crystal, symmetry, system, method, remark, result, measured
β-BBO (BaB₂O₄), -, +2% strain applied along the [0001] axis, r2SCAN+D3(BJ), -, mean electronic relative permittivity 2.665; long-wavelength refractive index (mean over directions) 1.632; birefringence (extraordinary less ordinary index) -0.118, "unstrained BaB2O4 (β, R3c): refractive index = 1.66 (single crystal), size of the birefringence = 0.11"
Be2C3, Pnnm, "+3.6% uniaxial strain along [010], other dimensions held", PBEsol, without LO-TO splitting, highest zone-center phonon frequency 1831 cm-1, -
Al₂Ni₃Si₃, Pmmn, "(013) surface plane, NM calculation", r2SCAN, -, surface energy 1.65 J/m2, -
MgOHF, Pnma, -, r2SCAN, -, bulk over shear modulus 1.52; longitudinal sound speed 7.12 km/s; transverse sound speed 4.22 km/s; mean sound speed 4.67 km/s; Debye temperature 669 K; minimum lattice thermal conductivity 2.0 W/(m K), -
MgSn4Se5, R-3m, -, rMS-RPBEl, doubtful: it includes the strain energy of another functional's geometry, formation energy -0.48 eV/atom, -
PtRu₄Zr₅, P4/mmm, -, r2SCAN, -, bulk modulus 188 GPa, -
AuAgRbBr₆, P1, -, r2SCAN+rVV10, -, "electrons per atom (filled shells, Br 4p) 5.4; band centre from the valence band top (filled shells, Br 4p) -2.01 eV", -
InSn5Ge6Si4, P1, middle pair, LDA, doubtful: it includes the strain energy of another functional's geometry, interaction energy of the pair (negative for attraction) 0.171 eV, -